Calculations on Ti₂Ge₃Si in C222₁, No. 20 with r²SCAN yield an elastic compliance S11 at 0 K of 4.42 1/TPa, an elastic compliance S22 at 0 K of 3.98 1/TPa, an elastic compliance S33 at 0 K of 3.32 1/TPa, an elastic compliance S12 at 0 K of -0.21 1/TPa, an elastic compliance S13 at 0 K of -1.16 1/TPa and an elastic compliance S23 at 0 K of -0.40 1/TPa.
With r²SCAN, we obtain for bromellite (BeO) an elastic compliance sum S11 + S12 at 0 K of 1.87 1/TPa, an elastic compliance S13 at 0 K of -0.32 1/TPa and an elastic compliance S33 at 0 K of 2.19 1/TPa.
With r²SCAN, we obtain for La₃YO₆ in R3̄, No. 148 an elastic compliance sum S11 + S12 at 0 K of 6.58 1/TPa, an elastic compliance S13 at 0 K of -4.25 1/TPa and an elastic compliance S33 at 0 K of 12.0 1/TPa.